First-principles data

Ta4N3 (No. 139) | r2SCAN | volume of the unit cell: 164.6 Å³ | number of formula units Z: 2
LuAsO4 (No. 88) | MACE-MPA-0 (machine-learned potential) | volume of the unit cell (24 atoms): 276.6 Å³
CaSnI4 (P21/m) | r2SCAN+rVV10 | unit-cell volume: 486.0 Å³ | number of atoms in the cell: 12
L12 Ni3Sn (No. 221) | r2SCAN | unit cell volume (Z = 1): 50.16 Å³
rock-salt LaO (No. 225) | PET-MAD-S 1.6 (machine-learned potential) | cell volume (8 atoms): 136.5 Å³
K4Ti3S14 (No. 15) | r2SCAN | cell volume (Z = 4): 2039 Å³
RhCd2 (No. 123) | PBE | conventional cell volume: 64.26 Å³ | number of atoms in the cell: 3 | volume per atom: 21.42 Å³
La2Pd3As (No. 69) | r2SCAN | volume of the conventional unit cell (48 atoms): 1086 Å³ | volume per atom: 22.63 Å³
BaBiO2Cl (No. 63) | PET-OMat-S (machine-learned potential) | unit cell volume (20 atoms): 463.5 Å³ | volume per atom: 23.18 Å³
WCr3O8 (Pm) | PBE | conventional cell volume: 135.3 Å³ | number of formula units Z: 1
In2TlAlSb4 (No. 115) | vdW-DF-cx | cell volume V (Z = 1): 276.8 Å³ | volume per atom: 34.60 Å³
TiSn4O10 (No. 2) | r2SCANh | cell volume V (Z = 2): 348.9 Å³
orthorhombic NiSi (No. 62) | PBEsol | volume of the unit cell (Z = 4): 94.40 Å³
TiPdNiSi (No. 216) | OFR2 | unit cell volume: 210.5 Å³ | number of formula units Z: 4
In3AlS6 (No. 141) | r2SCAN+rVV10 | conventional cell volume (80 atoms): 1802 Å³ | volume per atom: 22.52 Å³
FeV2S6 (No. 12) | r2SCAN+D3(BJ) | conventional cell volume: 303.9 Å³ | number of atoms in the cell: 18
TlFeH6 (No. 148) | r2SCAN (remark: not the ground state) | volume of the unit cell (hexagonal axes, Z = 3): 229.9 Å³
wurtzite AlSb | r2SCAN | unit cell volume: 118.2 Å³ | number of atoms in the cell: 4
La5Co3Te4 (No. 166) | r2SCAN | volume of the conventional unit cell (hexagonal axes): 1072 Å³ | number of atoms in the cell: 36 | volume per atom: 29.79 Å³
Sr2Li2CoO2S2 (No. 139) | PBEsol | cell volume (18 atoms): 277.2 Å³
BaBiCuTe3 (No. 63) | vdW-DF3-opt1 | conventional cell volume: 744.6 Å³ | number of atoms in the cell: 24
PbCd2Se2Te (No. 156) | rMS-RPBEl | unit cell volume (6 atoms): 161.6 Å³ | volume per atom: 26.93 Å³
Ba5Bi2OS (No. 123) | PBEsol | volume of the unit cell: 323.9 Å³ | number of atoms in the cell: 9
Sr2NbTiO6 (No. 87) | PBE | conventional cell volume: 258.4 Å³ | number of formula units Z: 2